Calculated properties

amorphous Al49Y42Si9 oxide
functional: a learned potential
density: 3.944 g/cm³
number density: 77.684 atoms/nm³
mean coordination of the cations: 5.228

CuBO2 (I-42d)
functional: r2SCAN with spin–orbit coupling
remark: The undoped crystal's own electrons and holes change the coefficient by 10 μV/K or more up to 10¹⁹ per cm³ at 900 K, and the second set's often at heavier doping and lower temperature too. Those values, of which some even have their sign reversed, hang on the gap, and on giving electrons and holes the same relaxation time. r2SCAN usually makes a gap too narrow. HSE06 gives these bands a gap of 2.85 eV; The holes are so heavy that they may hop rather than move in bands, which the calculation assumes
undoped conductivity over relaxation time (900 K): 0.032 ×10¹⁸ per Ω m s

N16 Zr15 (P-1)
functional: HSE06
theoretical band gap: 0.00 eV

Ba2 Lu1 O6 P1 (Fm-3m), on the lattice of Ba2LuSbO6
functional: PBEsol
lowest optical phonon at the zone centre (negative if imaginary): -51.92 cm⁻¹
mean electronic relative permittivity: 4.583
long-wavelength refractive index (mean over directions): 2.141
birefringence (extraordinary less ordinary index): 0.000

Au2Bi3 (P63/mmc)
functional: r2SCAN+rVV10
remark: metallic, and in good metals electrons carry most of the heat
bulk over shear modulus: 8.77
longitudinal sound speed: 2.72 km/s
transverse sound speed: 0.85 km/s
mean sound speed: 0.97 km/s
Debye temperature: 97 K
minimum lattice thermal conductivity: 0.27 W/(m K)

tungsten diselenide/molybdenum diselenide bilayer
functional: HSE06 with r2SCAN's spin-orbit shift
theoretical lower sheet's gap: 1.795 eV
theoretical upper sheet's gap: 1.720 eV

Mg1 O12 Te3 W1 (P2)
functional: r2SCAN
energy above hull: 123 meV/atom
cohesive energy: 4.44 eV/atom
density: 5.63 g/cm³
formation energy with spin-orbit coupling: -1.444 eV/atom

RbYS2 (R-3m), Rb on Y's site
functional: r2SCAN+rVV10 with HSE06 band edges
remark: further charges may be stable
zero phonon line (electron capture at charge -1): 2.20 eV
relaxation energy (electron capture at charge -1): 0.54 eV
mean phonon energy (electron capture at charge -1): 24 meV
lower bound on the Huang Rhys factor (electron capture at charge -1): 22.1
classical barrier to nonradiative capture (electron capture at charge -1): 1.27 eV
emission peak if radiative (electron capture at charge -1): 1.66 eV

Al3 C3 Cr4 Ti2 (C2/c)
functional: r2SCAN
net moment: 0.00 μB/atom

Cu1 Sr1 Zn6 (P4/mmm)
functional: r2SCAN
states at the Fermi level per eV per atom of its element (Sr 4d): 0.75
states at the Fermi level per eV per atom of its element (Cu 3d): 0.066
states at the Fermi level per eV per atom of its element (Zn 3d): 0.007

Au1 Ga4 Pd3 (R3)
functional: r2SCAN
colour CIELAB (L*): 83
colour CIELAB (a*): -1
colour CIELAB (b*): 4
colour CIELAB (C*): 4

Hf3 Te4 (C2/m)
functional: r2SCAN
volume: 26.7 Å³/atom

TeS (P212121)
functional: r2SCAN+rVV10
energy above hull: 95 meV/atom
cohesive energy: 2.70 eV/atom
density: 4.11 g/cm³
formation energy with spin-orbit coupling: 0.097 eV/atom

F4 O2 Re1 Tl2 (C2/m)
functional: r2SCAN+rVV10
volume: 15.9 Å³/atom

C1 Te1 Y2 (R3m)
functional: r2SCAN
plasma frequency: 0.48 eV
rms Fermi velocity: 2.36 ×10⁵ m/s
resistivity times mean free path: 548 ×10⁻¹⁶ Ω m²
lowest plasma frequency: 0.30 eV
highest plasma frequency: 0.54 eV
resistivity times mean free path along best axis: 440 ×10⁻¹⁶ Ω m²

Ru2 Ti1 (Cm)
functional: r2SCAN
density: 9.78 g/cm³
energy above competing phases: 31 meV/atom
cohesive energy: 6.29 eV/atom
states at Fermi level: 0.46 per eV per atom

TbNi2B2 (C2/c)
functional: r2SCAN
nearest neighbours (B–B): 1.76 Å
nearest neighbours (Ni–B): 2.01 Å
nearest neighbours (Tb–B): 2.70 Å

Cs4 H8 Na1 Rb3 (R-3m)
functional: r2SCAN+rVV10
electron mass (in the ab plane): 0.46 m_e
electron mass (along c): 0.57 m_e

Cu2 Mn1 (Pmma)
functional: r2SCAN
largest atomic moment: 3.68 μB
magnetisation: 0.00 T
size of the spin polarisation at Fermi level: 0.00 %
lead of parallel spins over the best other order: -277 meV per magnetic atom

layered antiperovskite Li7O2Br3 (I4/mmm), at 300 K
functional: r2SCAN
median free path (heat carriers): 8.4 nm
median speed (heat carriers): 2.7 km/s
median lifetime (heat carriers): 3.3 ps

Ru1 Zn6 (Fm-3m)
functional: r2SCAN
energy of formation: -0.16 eV/atom

B6 Ba3 O16 Si2 (P-1), 2p3/2 core orbital of silicon
functional: HSE06
binding energy from the valence band top: 99.23 eV

cobalt sesquioxide (R-3c)
functional: r2SCAN with spin–orbit coupling
valence spin splitting: 0.00 meV
valence spin splitting coefficient α: 0.00 eV Å
conduction spin splitting: 0.00 meV
conduction spin splitting coefficient α: 0.00 eV Å

Ca2 Li4 Mg1 N6 Si2 (C2/m)
functional: r2SCAN
percent change of axes for 1 percent of volume (a): 0.48
percent change of axes for 1 percent of volume (b): 0.24
percent change of axes for 1 percent of volume (c): 0.31